Sr2HfPd3Sb4 (P-4m2, tetragonal) was studied in r2SCAN meta-GGA, where its theoretical band gap including spin-orbit coupling equals 0.00 eV.
SnAs2Po4 (R-3m) was studied in HSE06 hybrid DFT, where its theoretical band gap including spin-orbit coupling equals 0.00 eV.
Within HSE06 hybrid DFT, a disordered solid solution of Y0.208La1.792O3 (Ia-3, cubic) is found to have a theoretical band gap including spin-orbit coupling of 4.94 eV, a theoretical minimum direct band gap of 5.15 eV and a theoretical band-gap bowing of 0.53 eV.
La6CmO12 (R-3) was studied in r2SCAN meta-GGA, where its theoretical band gap including spin-orbit coupling equals 1.01 eV.
ScHf2Ni9 (P4/mmm, tetragonal) was studied in r2SCAN meta-GGA, where its theoretical band gap including spin-orbit coupling equals 0.00 eV.
Mg2WPt9 (P4/mmm, tetragonal) was studied in r2SCAN meta-GGA, where its theoretical band gap including spin-orbit coupling equals 0.00 eV.
Within HSE06 hybrid DFT, Sr3LaFe2Ta2O12 (P1, triclinic) is found to have a theoretical band gap including spin-orbit coupling of 1.02 eV.
Ba4Ir2CuZn (P-6m2, hexagonal) was studied in r2SCAN+rVV10, where its theoretical band gap including spin-orbit coupling equals 0.00 eV.
Within r2SCAN meta-GGA, Mg2Fe3Sb (R-3m, rhombohedral) is found to have a theoretical band gap including spin-orbit coupling of 0.00 eV.
Within r2SCAN meta-GGA, SrMgAu2Zn (I-4m2, tetragonal) is found to have a theoretical band gap including spin-orbit coupling of 0.00 eV.
Within r2SCAN meta-GGA, YPdSn2 (P4/nmm, tetragonal) is found to have a theoretical band gap including spin-orbit coupling of 0.00 eV.
Within HSE06 hybrid DFT, Ba2PaSbS6 (P4/mmm, tetragonal) is found to have a theoretical band gap including spin-orbit coupling of 0.00 eV.
La6Sb2TeS3 (C2/m, monoclinic) was studied in HSE06 hybrid DFT, where its theoretical band gap including spin-orbit coupling equals 0.00 eV.
CaTeS2Br (P2_1/m, monoclinic) was studied in r2SCAN+rVV10, where its theoretical band gap including spin-orbit coupling equals 0.00 eV.
A disordered solid solution of Al0.25Sc0.75F3 (R-3c, rhombohedral) was studied in HSE06 hybrid DFT, where its theoretical band gap including spin-orbit coupling equals 8.89 eV.
Ac2Al2Ge (Cmcm) was studied in r2SCAN meta-GGA, where its theoretical band gap including spin-orbit coupling equals 0.00 eV.